DFT results

Ge4SSe2Te in Pm | r²SCAN+rVV10 | volume of the unit cell: 388.6 Å³ | number of formula units Z: 2 | volume per atom: 24.29 Å³
V2MgSe4 in #12 | HISS (remark: doubtful: a missing or small moment may come from starting with too little spin, or none) | volume of the unit cell: 265.0 Å³ | number of formula units Z: 2
HfTiCN in #160 | GGA-PBEsol | volume of the unit cell (hexagonal axes, 12 atoms): 128.9 Å³
ordered Mo0.5W1.5Nb in #123 | HISS | volume of the unit cell (6 atoms): 97.49 Å³
IrLa6O12 in #148 | GGA-PBEsol | volume of the unit cell (hexagonal axes, 57 atoms): 891.0 Å³
Li2O (dilithium oxide) in #224 | PET-OMat-S (machine-learned potential) | volume of the unit cell (6 atoms): 72.96 Å³ | volume per atom: 12.16 Å³
CuBa2LiH6 in #225 | r²SCAN | volume of the unit cell (40 atoms): 498.0 Å³
TiSnSr2O6 in #123 | GGA-PBEsol | volume of the unit cell: 126.8 Å³ | number of atoms in the cell: 10